Calculated properties

formula, case, functional, result, experimental value
2H delafossite silver indium oxide, -, PET-OMat-S+D3(BJ) (machine-learned potential), "directionally averaged lattice thermal conductivity κL at room temperature 16.03 W/(m K); lattice thermal conductivity perpendicular to the c axis at room temperature 16.41 W/(m K); phonon thermal conductivity along the c-axis at room temperature 15.26 W/(m K); κl,avg (300 K, no isotope scattering) 16.10 W/(m K)", -
diamond (carbon), at 12 GPa, PET-OMat-S (machine-learned potential), "directionally averaged lattice thermal conductivity κL at room temperature 2478 W/(m K); κl,avg (300 K, no isotope scattering) 3449 W/(m K)", "C (diamond, Fd-3m) at ambient pressure: thermal conductivity = 2000 W/(m K) (type I)"